First-principles data

crystal & method & rms displacement u$_{rms}$ of O along [100] at T = 298 K [Å] & b-axis RMS displacement of O at 298 K [Å] & √⟨u_c²⟩ of O at 298 K [Å] \\
\hline
orthorhombic LaGaO$_{3}$ & r2SCAN & 0.085 & 0.080 & 0.080 \\